Computed values

According to DFT-PBEsol, cubic Cs2KYCl6 (cesium potassium yttrium chloride) [Fm-3m, cubic] has a unit cell volume (Z = 4) of 1362 Å³.

According to vdW-DF-cx, awaruite (FeNi3) has a unit cell volume (4 atoms) of 42.80 Å³.